{"compound": "NaLiInSbS4", "space_group": "P2/m, monoclinic", "method": "GGA-PBEsol", "unit cell volume (Z = 1) [Å³]": 162.2, "volume per atom [Å³]": 20.28}